First-principles data

Calculations on AgHg2GaS4 [I-42m] with r2SCAN with spin–orbit coupling (remark: The undoped crystal's own electrons and holes change the coefficient by 10 μV/K or more up to 10¹⁸ per cm³ at 600 K and up to 10¹⁹ at 900 K, and the second set's often at heavier doping and lower temperature too. Those values, of which some even have their sign reversed, hang on the gap, and on giving electrons and holes the same relaxation time. r2SCAN usually makes a gap too narrow. HSE06 gives these bands a gap of 1.20 eV) yield a S_undoped(300 K) with DOS scattering of -806 μV/K, a S_undoped(600 K) with DOS scattering of -366 μV/K and a S_undoped(900 K) with DOS scattering of -223 μV/K.
With r²SCAN, we obtain for Hf3Pt2Si3 [Cmcm] a plasma energy ħω_p of 3.36 eV, a root-mean-square Fermi velocity of 4.49 ×10⁵ m/s, a resistivity–mean free path product (ρλ) of 20.8 ×10⁻¹⁶ Ω m², a lowest plasma frequency ω_p of 2.86 eV, a Drude plasma energy (maximum over directions) of 3.88 eV and a ρλ along the most favorable axis of 16.4 ×10⁻¹⁶ Ω m².